Compound; Symmetry; Theory; Remark; Result
tetragonal Hg4SSe2Te; I-42m, No. 121; N12; -; "cell volume 478.7 Å³; number of formula units Z 2"
L21 Co2FeSi; -; GGA-PBEsol; -; unit-cell volume (Z = 4) 170.3 Å³
tetragonal NaB5C; P4mm, No. 99; r²SCAN; -; "cell volume 66.92 Å³; number of atoms in the cell 7; volume per atom 9.560 Å³"
monoclinic Mn3Rh2Se8; C2/m, No. 12; MACE-MPA-0 (machine-learned potential); not the ground state; "volume of the unit cell 578.9 Å³; number of formula units Z 2"
filled skutterudite CeRu4Sb12; -; PBE0; -; "unit cell volume 795.3 Å³; number of atoms in the cell 34"
LiBa7Cu4Ir4O24; P1; r²SCAN+U; -; "conventional cell volume 528.4 Å³; number of atoms in the cell 40"
tetragonal NbRh2; I4/mmm, No. 139; AM05; -; "cell volume 88.65 Å³; number of atoms in the cell 6"
A15 Ti3Ir; -; LDA; -; "conventional cell volume 118.3 Å³; number of atoms in the cell 8; volume per atom 14.78 Å³"
Ag2MgSiTe4; I-42m; HSE; -; "cell volume (Z = 2) 501.5 Å³; volume per atom 31.34 Å³"
monoclinic Li7Co3Mn2O12; C2/m, No. 12; r²SCAN+U; -; "cell volume 387.8 Å³; number of atoms in the cell 48; volume per atom 8.080 Å³"
In2Se2S; Cc; r²SCAN+rVV10; -; "unit cell volume 562.6 Å³; number of atoms in the cell 20"
cubic Fr2KYI6; Fm-3m, No. 225; LDA+SOC; -; "cell volume 1825 Å³; number of atoms in the cell 40; volume per atom 45.63 Å³"
monoclinic V2Pd4Au3; C2/m, No. 12; r²SCAN; -; "cell volume V 280.8 Å³; number of atoms in the cell 18; volume per atom 15.60 Å³"
tetragonal CrPt6As; P4/mmm, No. 123; LDA; -; cell volume (8 atoms) 116.8 Å³
ScInN2; R-3m; SCAN; -; "volume of the unit cell (hexagonal axes, 12 atoms) 143.7 Å³; volume per atom 11.98 Å³"
hexagonal NdPtSn; P-62m, No. 189; GGA-PBE; -; "unit cell volume 209.3 Å³; number of formula units Z 3"
orthorhombic Tl3PS4; Pnma, No. 62; r²SCAN; -; "unit cell volume (32 atoms) 887.4 Å³; volume per atom 27.73 Å³"
tetragonal PbBi2O4; I4/mmm, No. 139; optB86b-vdW; -; unit cell volume (14 atoms) 251.9 Å³
Heusler Ni2MnGe; Fm-3m, No. 225; r²SCAN; -; "unit-cell volume (16 atoms) 191.8 Å³; volume per atom 11.99 Å³"
monoclinic NiCoScF7; P21/c, No. 14; r²SCAN+U; -; "unit cell volume 486.0 Å³; number of formula units Z 4"
monoclinic AsPO4; Cc, No. 9; HSE; -; volume of the conventional unit cell (Z = 4) 325.0 Å³
GaS; R-3m; PBEsol+D3(BJ); -; "unit-cell volume (hexagonal axes) 248.0 Å³; number of atoms in the cell 12"
LiGaH4; Cmcm; r²SCAN+rVV10; -; conventional cell volume (Z = 4) 260.2 Å³
orthorhombic TaRuO4; Cmmm, No. 65; PET-OMat-S (machine-learned potential); -; unit cell volume (12 atoms) 138.0 Å³
orthorhombic MgTe; Cmc21, No. 36; r²SCAN; -; "cell volume V 270.5 Å³; number of atoms in the cell 8"
monoclinic Ti2NiPd; Pm, No. 6; r²SCAN; -; volume of the unit cell (Z = 1) 57.96 Å³
TaPt3; P21/m; GGA-PBE; -; "unit cell volume 254.7 Å³; number of atoms in the cell 16"
tetragonal Cr8Ru; I4/mmm, No. 139; r²SCAN; -; "volume of the unit cell 207.9 Å³; number of formula units Z 2; volume per atom 11.55 Å³"
trigonal Ag5Cu; P-3m1, No. 164; EAM (force field); -; "cell volume 98.44 Å³; number of atoms in the cell 6"
cubic AuPbSb; F-43m, No. 216; MS-B86bl; -; "cell volume V (Z = 4) 322.7 Å³; volume per atom 26.89 Å³"
tetragonal Ra2Ca2Bi2S; I4/mmm, No. 139; r²SCAN+rVV10; -; "unit cell volume 524.0 Å³; number of formula units Z 2"
hexagonal Mg4FeGaO7; P63/mmc, No. 194; PBE+U; -; "cell volume V 302.9 Å³; number of atoms in the cell 26"